{"compound": "monoclinic TlTaOBr4", "space_group": "No. 5", "method": "r²SCAN+rVV10", "electron affinity of an isolated layer [eV]": 5.03, "vertical distance between the top and bottom atoms of a layer [Å]": 3.62, "interlayer d-spacing of the bulk [Å]": 6.27, "shortest distance between atoms in adjacent layers [Å]": 3.73}
{"compound": "PtTiTe2", "space_group": "P21/c", "method": "r²SCAN+rVV10", "electron affinity of an isolated layer [eV]": 4.46, "vertical distance between the top and bottom atoms of a layer [Å]": 4.73, "interlayer d-spacing of the bulk [Å]": 7.48, "shortest distance between atoms in adjacent layers [Å]": 3.89}